Computed values

orthorhombic PuI3 [#63] by r2SCAN+rVV10 -> mean atomic volume 37.5 Å3/atom
orthorhombic TiCu2 [#63], (010) face, 9.0 Å thick layer by r2SCAN meta-GGA -> vacuum work function 4.59 eV